Computed values

We ran HSE06 with r2SCAN's spin-orbit shift on monolayer BiI3 stacked on monolayer SnS and found that its theoretical E_g(bottom layer) is 2.13 eV and its theoretical E_g(top layer) is 2.16 eV.
When a (10-11) film of Fe3SnGe (thickness: approx. 8 Å, indexing: ordered cell, substitution: Co for outermost Fe) is calculated with r2SCAN, the average DOS within approximately ±0.2 eV of the Fermi level is 0.583 states/eV per atom, the spin polarization P close to the Fermi level is -24.44 % and the largest atomic spin magnetic moment is 2.562 μB.